GaBNP (P3m1); LDA; volume of the unit cell: 51.37 Å³; number of atoms in the cell: 4; volume per atom: 12.84 Å³
Cu3MoAsSe3 (Cm); r2SCAN; volume of the unit cell (16 atoms): 343.7 Å³
Nb4GaGeC2 (P-6m2); r2SCAN; volume of the unit cell: 115.3 Å³; number of formula units Z: 1; volume per atom: 14.41 Å³
tin dioxide (Ama2); MACE-MPA-0 (machine-learned potential); volume of the unit cell: 558.6 Å³; number of formula units Z: 8
platinum (Fm-3m); PBE; volume of the unit cell (4 atoms): 62.50 Å³; volume per atom: 15.62 Å³
TlCoF3 (Pm-3m); r²SCAN+U; volume of the unit cell (5 atoms): 70.75 Å³
La2MgGeO6 (R-3); PBEsol; volume of the unit cell (hexagonal axes): 348.8 Å³; number of atoms in the cell: 30
SnGeSi (Cm); PBEsol; volume of the unit cell: 608.9 Å³; number of atoms in the cell: 24; volume per atom: 25.37 Å³
ZnHgSTe (P3m1); MACE-MPA-0 (machine-learned potential); volume of the unit cell: 113.5 Å³; number of formula units Z: 1; volume per atom: 28.38 Å³
Ce2LiBr6 (C2/m); r²SCAN+rVV10; volume of the unit cell: 554.6 Å³; number of formula units Z: 2; volume per atom: 30.81 Å³
wurtzite InAs (P63mc); revPBE; volume of the unit cell: 122.6 Å³; number of atoms in the cell: 4
MnCr2B4 (Immm); MACE-MPA-0 (machine-learned potential); volume of the unit cell: 109.3 Å³; number of formula units Z: 2; volume per atom: 7.809 Å³